When monoclinic C8H10Cl2O4Pb2 in No. 14 is calculated with r2SCAN+rVV10, the nearest neighbours (H–C) is 1.09 Å, the nearest neighbours (C–O) is 1.26 Å, the nearest neighbours (Pb–O) is 2.55 Å and the nearest neighbours (H–Cl) is 2.81 Å.
When Y2Ni4ZnP3 in P-4m2 is calculated with r2SCAN, the unscreened plasma energy of free electrons is 4.20 eV, the least unscreened plasma energy over polarisations is 3.61 eV, the lowest plasmon is 18.01 eV, the sunlight absorbed by an opaque piece is 47 %, the daylight through a 10 nm film is 36 % and the width of hyperbolic range is 0.00 eV.